- O4SiZn2-I: r2SCAN elastic compliance sum S11 + S12 at 0 K 4.46 1/TPa, elastic compliance S13 at 0 K -1.70 1/TPa, elastic compliance S33 at 0 K 5.28 1/TPa